## Cs2TlMg2Br7 (I4/mmm)
r²SCAN+rVV10 shifted to the HSE06 gap results
refractive index at long wavelengths: 1.85
electronic permittivity: 3.42
refractive index at 589 nm: 1.89
birefringence at long wavelengths: 0.001
birefringence at 589 nm: 0.001
Abbe number: 28

## Zr2CoRhBi2 (Pm)
r²SCAN shifted to the HSE06 gap results
refractive index at long wavelengths: 4.18
electronic permittivity: 17.5
refractive index at 589 nm: 5.95
birefringence at long wavelengths: 0.012
birefringence at 589 nm: 0.148
onset of direct absorption at 1 per μm: 1.74 eV

## BaGdFe2O5 (Pmma)
r²SCAN+U shifted to the HSE06 gap results
refractive index at long wavelengths: 2.19
electronic permittivity: 4.79
refractive index at 589 nm: 2.30
birefringence at long wavelengths: 0.046
birefringence at 589 nm: 0.082
onset of direct absorption at 1 per μm: 2.38 eV

## TlSr2LaS4 (P2/m)
r²SCAN+rVV10 shifted to the HSE06 gap results
refractive index at long wavelengths: 2.36
electronic permittivity: 5.59
refractive index at 589 nm: 2.52
birefringence at long wavelengths: 0.058
birefringence at 589 nm: 0.074
onset of direct absorption at 1 per μm: 2.90 eV

## BaSrFe4O8 (Imm2)
r²SCAN+U shifted to the HSE06 gap results
refractive index at long wavelengths: 1.94
electronic permittivity: 3.78
refractive index at 589 nm: 2.00
birefringence at long wavelengths: 0.019
birefringence at 589 nm: 0.019
Abbe number: 22

## CoFeAlSe4 (P4122)
r²SCAN shifted to the HSE06 gap results
refractive index at long wavelengths: 3.21
electronic permittivity: 10.3
refractive index at 589 nm: 3.51
birefringence at long wavelengths: 0.082
birefringence at 589 nm: 0.521
onset of direct absorption at 1 per μm: 1.84 eV

## Fr2WBr6 (Fm-3m)
r²SCAN+U+rVV10 shifted to the HSE06 gap results
refractive index at long wavelengths: 2.05
electronic permittivity: 4.21
refractive index at 589 nm: 2.33
onset of direct absorption at 1 per μm: 1.46 eV
calculated onset above band gap: 0.15 eV
onset of direct absorption at 10 per μm: 3.91 eV

## ThNAt (P4/nmm)
r²SCAN shifted to the HSE06 gap + spin-orbit coupling results
refractive index at long wavelengths: 2.51
electronic permittivity: 6.30
refractive index at 589 nm: 2.66
birefringence at long wavelengths: 0.142
birefringence at 589 nm: 0.176
Abbe number: 13

## C8H21O4PS (P-1)
r²SCAN+rVV10 shifted to the HSE06 gap results
refractive index at long wavelengths: 1.58
electronic permittivity: 2.50
refractive index at 589 nm: 1.59
birefringence at long wavelengths: 0.023
birefringence at 589 nm: 0.023
Abbe number: 72

## Li8SiO6 (P63cm)
r²SCAN shifted to the HSE06 gap results
refractive index at long wavelengths: 1.59
electronic permittivity: 2.53
refractive index at 589 nm: 1.60
birefringence at long wavelengths: 0.010
birefringence at 589 nm: 0.011
Abbe number: 61

## CuPS4 (C2/c)
r²SCAN+rVV10 shifted to the HSE06 gap results
refractive index at long wavelengths: 2.56
electronic permittivity: 6.56
refractive index at 589 nm: 3.21
birefringence at long wavelengths: 0.705
birefringence at 589 nm: 1.399
onset of direct absorption at 1 per μm: 1.82 eV

## SrRh2O4 (Pnma)
r²SCAN shifted to the HSE06 gap results
refractive index at long wavelengths: 2.56
electronic permittivity: 6.58
refractive index at 589 nm: 2.74
birefringence at long wavelengths: 0.077
birefringence at 589 nm: 0.068
onset of direct absorption at 1 per μm: 2.88 eV

## BaErAgTe3 (Cmcm)
r²SCAN+rVV10 shifted to the HSE06 gap results
refractive index at long wavelengths: 2.82
electronic permittivity: 7.95
refractive index at 589 nm: 3.18
birefringence at long wavelengths: 0.068
birefringence at 589 nm: 0.022
onset of direct absorption at 1 per μm: 1.75 eV

## FrTe2O6 (R-3m)
r²SCAN shifted to the HSE06 gap results
refractive index at long wavelengths: 2.37
electronic permittivity: 5.62
refractive index at 589 nm: 3.04
birefringence at long wavelengths: 0.372
birefringence at 589 nm: 0.009
onset of direct absorption at 1 per μm: 1.50 eV

## SrBiO3 (R3)
r²SCAN shifted to the HSE06 gap results
refractive index at long wavelengths: 2.11
electronic permittivity: 4.47
refractive index at 589 nm: 2.24
birefringence at long wavelengths: 0.128
birefringence at 589 nm: 0.187
Abbe number: 8.4

## CaMo2O2(PO4)2 (C2/c)
r²SCAN+U shifted to the HSE06 gap results
refractive index at long wavelengths: 2.27
electronic permittivity: 5.17
birefringence at long wavelengths: 0.813
birefringence at 589 nm: 0.431
onset of direct absorption at 1 per μm: 1.72 eV